Calculated properties

[r2SCAN+rVV10] PdK2Br2Cl2 [#65]: a-axis electron effective mass = 0.47 m_e, electron effective mass along b = 0.71 m_e, electron m* (∥ c) = 6.9 m_e
[r2SCAN+U] NH4MnF3 [Pnma]: a-axis electron effective mass = 0.51 m_e, electron m* (∥ c) = 0.52 m_e, electron effective mass along b = 0.52 m_e
[r2SCAN+U] CrCaRbO4 [#11]: electron effective mass along b = 3.2 m_e, a-axis electron effective mass = 3.6 m_e
[r2SCAN+rVV10] FrGdZnSe3 [Cmcm]: a-axis electron effective mass = 1.0 m_e, electron m* (∥ c) = 1.6 m_e, electron effective mass along b = 3.4 m_e
[DFT (r2SCAN)] YBaKSi2O7 [#14]: effective electron mass at 19° to the ab-plane normal = 0.48 m_e, conduction-band effective mass at 19° from the a axis = 0.54 m_e, electron effective mass along b = 0.55 m_e
[r2SCAN+rVV10] CrRbP2Se6S [#5]: effective electron mass at 2° to the a* axis = 1.7 m_e, electron effective mass along b = 1.8 m_e, electron mass 2° off the c-axis = 3.4 m_e
[DFT (r2SCAN)] BaSi6ON8 [Imm2]: electron effective mass along b = 0.79 m_e, electron m* (∥ c) = 1.0 m_e, a-axis electron effective mass = 1.4 m_e
[DFT (r2SCAN)] AmBa6Cl2F12 [#174]: effective mass of electrons in the (001) plane = 0.73 m_e, electron m* (∥ c) = 0.47 m_e
[DFT (r2SCAN)] CaMg2AsP [P3m1]: effective mass of electrons in the (001) plane = 0.30 m_e, electron m* (∥ c) = 2.3 m_e
[r2SCAN+rVV10] FrCuNpSe3 [Cmcm]: a-axis electron effective mass = 2.0 m_e, electron m* (∥ c) = 4.1 m_e
[DFT (r2SCAN)] Ta2Mg2CuO8 [#15]: electron m* (∥ c) = 2.5 m_e, electron effective mass along b = 4.2 m_e, electron effective mass perpendicular to the bc plane = 34 m_e
[r2SCAN+rVV10] SnSr4S5 [#79]: effective mass of electrons in the (001) plane = 0.42 m_e, electron m* (∥ c) = 0.56 m_e